First-principles data

PBE predicts that Ba2LaTaO6 [P21/c, no. 14] has a unit cell volume (20 atoms) of 328.8 Å³. r2SCAN predicts that CoNi4Ga6 [P4/mmm, no. 123] has a unit cell volume of 139.2 Å³ and a number of formula units Z of 1. r2SCAN predicts that Co7Si [Fmm2, no. 42] has a unit-cell volume (32 atoms) of 340.2 Å³ and a volume per atom of 10.63 Å³. PBEsol gives In2AlNP2 [P3m1, no. 156] a unit cell volume (Z = 1) of 121.6 Å³. PET-OMATPES (a learned potential that was trained on r2SCAN), at its own relaxed structure and not DFT's predicts that FeB-type YNi [Pnma] has a volume of the conventional unit cell of 160.7 Å³ and a number of atoms in the cell of 8. r2SCAN gives Co4InSn2Sb [I4/mmm] a cell volume of 272.3 Å³ and a number of formula units Z of 2. PBEsol gives Ga2SiO5 [Cmcm, no. 63] a volume of the unit cell (32 atoms) of 322.7 Å³. HISS gives Au3Ag [Pmm2, no. 25] a cell volume (Z = 1) of 70.18 Å³. r2SCAN gives SrPbO2 [C2/c, no. 15] a cell volume V of 284.8 Å³, a number of formula units Z of 4 and a volume per atom of 17.80 Å³. MACE-MPA-0 (machine-learned potential) gives Zr4AgCu [P4/mmm, no. 123] a unit-cell volume of 123.2 Å³, a number of formula units Z of 1 and a volume per atom of 20.53 Å³. rVV10 predicts that AlIn2GaO6 [P-6m2, no. 187] has a cell volume of 117.7 Å³ and a number of formula units Z of 1. r2SCAN+rVV10 predicts that Pb2Zn2Se3Te [Cm, no. 8] has a volume of the conventional unit cell of 453.4 Å³ and a number of formula units Z of 2. PBEsol predicts that RuCo2 [P-3m1, no. 164] (remark: not the ground state) has a cell volume V of 34.44 Å³ and a number of atoms in the cell of 3. PBE+D3(BJ) gives PbIn4Te7 [P-3m1] a conventional cell volume (Z = 1) of 368.2 Å³. PBEsol predicts that Cd4SnS6 [Cc, no. 9] has a cell volume (Z = 4) of 1060 Å³ and a volume per atom of 24.08 Å³. r2SCAN+D4 predicts that LiCuZrI6 [P3, no. 143] has a unit cell volume (Z = 1) of 317.3 Å³ and a volume per atom of 35.26 Å³. PBEsol gives AgAlTiO4 [I-4, no. 82] a unit-cell volume (Z = 6) of 626.1 Å³. LDA gives CsCN [R3m, no. 160] a volume of the conventional unit cell (hexagonal axes) of 200.9 Å³, a number of atoms in the cell of 9 and a volume per atom of 22.33 Å³. PET-OMat-S (machine-learned potential) gives YMnPdSi2 [I-4m2, no. 119] a unit-cell volume (10 atoms) of 167.5 Å³. r2SCAN+U predicts that MgAl2O4 spinel [Fd-3m] has a cell volume V of 528.6 Å³ and a number of atoms in the cell of 56. r2SCAN gives La2PtGe3 [P6/mmm, no. 191] a unit-cell volume of 278.2 Å³, a number of atoms in the cell of 12 and a volume per atom of 23.18 Å³. r2SCAN predicts that CuAl2(P2O7)2 [P21/c, no. 14] has a volume of the unit cell (42 atoms) of 498.1 Å³. BEEF-vdW predicts that ZrNbAlC [P-3m1, no. 164] has a conventional cell volume (Z = 2) of 127.9 Å³. MACE-MPA-0 (machine-learned potential) gives InB3P2Sb2 [Cmm2, no. 35] (remark: doubtful: it relaxed to a cell whose proportions differ from the given one's by over 8%) a unit-cell volume (Z = 2) of 288.9 Å³ and a volume per atom of 18.05 Å³.